First-principles data

cobalt aluminum silicide (Co3Al3Si) (R-3m, no. 166) by HISS => net spin moment 0.23 μ_B/atom
barium magnesium germanide (BaMgGe) (P4/nmm, no. 129) by r2SCAN meta-GGA => net spin moment 0.00 μ_B/atom
ytterbium neptunium oxide (Yb2NpO6) (P4_2/mnm, no. 136) by r2SCAN meta-GGA => net spin moment 0.00 μ_B/atom
manganese indium zirconium telluride (MnInZrTe3) (Cmcm, no. 63) by r²SCAN+rVV10 => net spin moment 0.00 μ_B/atom
Y12O12(CN2)4TeSe (P-3m1, no. 164) by r2SCAN meta-GGA => net spin moment 0.00 μ_B/atom
francium nickel oxide (FrNiO2) (C2/m, no. 12) by r²SCAN+U => net spin moment 0.00 μ_B/atom
tetravanadium heptoxide (P-1, no. 2) by AM05 => net spin moment 0.09 μ_B/atom
CsLiNpCl6 (P-31c) by r²SCAN+rVV10 => net spin moment 0.33 μ_B/atom